DFT results

r²SCAN+rVV10 gives La2O2Br in I4/mmm (remark: the magnetic order is undecided) a total spin moment per formula unit of 1.0 μB. r²SCAN+rVV10 predicts that LiCeON in P4/nmm has a magnetic moment of 0.00 μB per formula unit. r²SCAN gives Sr2LaRh4Sb3 in P-4m2 a total magnetic moment of 0.53 μB per formula unit. r²SCAN+rVV10 gives KAu(SeH)2 in C2 a total magnetic moment of 0.00 μB per formula unit. LDA gives rutile vanadium dioxide in P42/mnm a magnetic moment of 0.93 μB per formula unit. GGA-PBE gives intermetallic Lu12V3In2 in I4/mmm (remark: another spin order may be lower) a total magnetic moment of 2.02 μB/formula unit. r²SCAN predicts that AgCr11O17 (silver chromium oxide) in R3m (remark: another spin order may be lower) has a total magnetic moment per formula unit of 33.00 μB. MGGAC predicts that Cs2PbMnBr6 (cesium lead manganese bromide) in P-3m1 (remark: other calculations of this phase find no net moment) has a total magnetic moment of 5.00 μB/formula unit.